DFT results

Calculations on In₄La₃ in Cmcm with r2SCAN yield an avg. Bader vol. (La) of 27.4 Å³ and an avg. Bader vol. (In) of 33.7 Å³.
With r2SCAN, we obtain for HgP2 in Pna21 a pressure coefficient of the highest-frequency mode of 6.8 cm-1/GPa, a −∂ln ν/∂ln V for the topmost phonon mode of 0.91, a minimum phonon Gruneisen parameter with a low-frequency cutoff of 50 cm-1 of 0.0 and a B of 62 GPa.
With r2SCAN, we obtain for Nb₂O₃Ta in P4/mmm a formation energy from the elements of -2.20 eV per atom.
Calculations on a germanium monovacancy in GeIn₂Se in I4̄2d with DD-RSH-CAM (remark: further charges may be stable) yield a (2+/0) defect level above the top of the valence band of 0.51 eV and a (2+/0) defect level below the bottom of the conduction band of 0.04 eV.
Calculations on Bi₂MgRh₂ in Pmmn with r2SCAN yield a density of states at the Fermi level with spin-orbit coupling of 0.46 per eV per atom.
Calculations on Lu₄O in Pm3̄m with MACE-MPA-0 (machine-learned potential) (remark: without LO-TO splitting) yield a maximum zone-center phonon frequency (no LO-TO splitting) of 233 cm^-1.
Calculations on β-molybdenum digermanide with PBEsol yield a DOS within ~0.4 eV of EF of 0.256 states/eV per atom and a max. Γ phonon freq. (computed cell) of 264.2 cm^-1.
With r2SCAN, we obtain for Cu₄GaNi in C2/m a magnitude of e²qQ/h at the Ga site of 14.0 MHz and a highest nuclear quadrupole resonance frequency of gallium of 7.03 MHz.
Calculations on CaPd2Ga2 in I4/mmm with r2SCAN yield a L* (CIELAB colour) of 87, an a* of -2, a CIELAB b* of 13 and a C* (CIELAB color) of 13.
With SevenNet-0 (machine-learned potential), we obtain for Cu2HgPbS4 in I-42m (at 2 GPa) a lowest optical phonon frequency at Γ (imaginary shown as negative) of 35.09 cm^-1.
With r2SCAN+rVV10, we obtain for CdP₂Rb₂Zn in P6̄m2 a zz component of the Zn electric-field-gradient tensor in its principal axis system of 12.3 ×10²¹ V/m², an EFG asymmetry (Zn) of 0.00, a magnitude of e²qQ/h at the Zn site of 36.2 MHz and a highest nuclear quadrupole resonance frequency of zinc of 10.8 MHz.
Calculations on As₃Cu₅Sr in Cmcm with r2SCAN yield a reflectance at 450 nm of 43 %, a reflectance at 550 nm of 38 %, a reflectance at 633 nm of 34 % and a reflectance at 650 nm of 34 %.